DFT results

We ran r2SCAN+rVV10 on LiBaBi [P63/mmc, No. 194] and found that its c_v at 298 K is 0.200 J/g·K. When C12H10Li2O6 [C2/c, No. 15] is calculated with r2SCAN+rVV10, the c_v at 298 K is 1.21 J/g·K. When CsTiF4 [P4/nmm, No. 129] is calculated with r2SCAN+U, the c_v at 298 K is 0.506 J/g·K. When CsTmS2 [R-3m, No. 166] is calculated with r2SCAN+rVV10, the c_v at 298 K is 0.257 J/g·K. When RbF·H2O [Pnma, No. 62] is calculated with r²SCAN, the c_v at 298 K is 0.638 J/g·K. We ran r2SCAN+U on FeTiO3 [Cc, No. 9] and found that its c_v at 298 K is 0.634 J/g·K. When Ba3LaYS6 [R-3c, No. 167] is calculated with r2SCAN+rVV10, the c_v at 298 K is 0.311 J/g·K. When Pb3AlF9·H2O [P-1] is calculated with r²SCAN, the c_v at 298 K is 0.378 J/g·K.